Calculated properties

crystal; space group; system; functional; result; measured
Ca0.625Sr0.375SiO3; P-1, No. 2; random-alloy phase; DFT-HSE06; "calculated band-gap energy (incl. SOC) 6.38 eV; calculated smallest direct band-gap energy Eg,dir 6.39 eV; calculated bowing constant of the band gap 0.26 eV"; -
Tl4AgZn3F12; Im-3m, No. 229; -; DFT-HSE06; calculated band-gap energy (incl. SOC) 1.44 eV; -
CsMn2GeI8; C2/m, No. 12; -; r2SCAN+U+rVV10; calculated band-gap energy (incl. SOC) 0.00 eV; -
CaTeS2Br; P2_1/m, No. 11; -; DFT-HSE06; calculated band-gap energy (incl. SOC) 0.00 eV; -
Sr4InBi; Pmmn; -; DFT-HSE06; calculated band-gap energy (incl. SOC) 0.00 eV; -
CoIrZn; I4mm, No. 107; -; DFT-r2SCAN; calculated band-gap energy (incl. SOC) 0.00 eV; -
LaSbO; C2/m; -; DFT-HSE06; calculated band-gap energy (incl. SOC) 0.00 eV; -
Ca2Au3Bi; Pmm2, No. 25; -; DFT-r2SCAN; calculated band-gap energy (incl. SOC) 0.00 eV; -
Pd15AuSn4; P4/mmm, No. 123; -; DFT-r2SCAN; calculated band-gap energy (incl. SOC) 0.00 eV; -
ordered W0.5Mo0.5; P4/nmm, No. 129; -; DFT-r2SCAN; calculated band-gap energy (incl. SOC) 0.00 eV; -
ZnSi0.5Ge0.5N2; Pna2_1, No. 33; random-alloy phase; DFT-HSE06; "calculated band-gap energy (incl. SOC) 4.10 eV; calculated bowing constant of the band gap 0.43 eV"; -
Co2Sn13; P-1, No. 2; -; DFT-r2SCAN; calculated band-gap energy (incl. SOC) 0.00 eV; -
BiTi2Se6; C2/m, No. 12; -; r2SCAN+rVV10; calculated band-gap energy (incl. SOC) 0.00 eV; -
KP15; P-1, No. 2; -; DFT-HSE06; calculated band-gap energy (incl. SOC) 1.99 eV; band gap 1.8 eV (single crystal, photoluminescence)
Ta2NbB6; P6/mmm, No. 191; -; DFT-r2SCAN; calculated band-gap energy (incl. SOC) 0.00 eV; -
Ga0.35Sc0.65TaO4; P2/c, No. 13; random-alloy phase; DFT-HSE06; "calculated band-gap energy (incl. SOC) 5.39 eV; calculated smallest direct band-gap energy Eg,dir 5.63 eV; calculated bowing constant of the band gap 1.27 eV"; -
Cu5AuZn6; Cmmm; -; DFT-r2SCAN; calculated band-gap energy (incl. SOC) 0.00 eV; -
Ti3Pt2Si3; Cmcm, No. 63; -; DFT-r2SCAN; calculated band-gap energy (incl. SOC) 0.00 eV; -
V2WCr; Immm, No. 71; -; DFT-r2SCAN; calculated band-gap energy (incl. SOC) 0.00 eV; -
MgZnTe (37.8% Mg); F-43m, No. 216; random-alloy phase; DFT-HSE06; "calculated band-gap energy (incl. SOC) 2.31 eV; calculated bowing constant of the band gap 0.52 eV"; -
ordered Hf0.5Ti0.5Te2; P2/m, No. 10; -; DFT-HSE06; calculated band-gap energy (incl. SOC) 0.00 eV; -
BiSnSe; Cm, No. 8; -; DFT-HSE06; calculated band-gap energy (incl. SOC) 0.00 eV; -
HfVCo; Imma, No. 74; -; DFT-r2SCAN; calculated band-gap energy (incl. SOC) 0.00 eV; -
La2AlSn2; C2/m, No. 12; -; DFT-r2SCAN; calculated band-gap energy (incl. SOC) 0.00 eV; -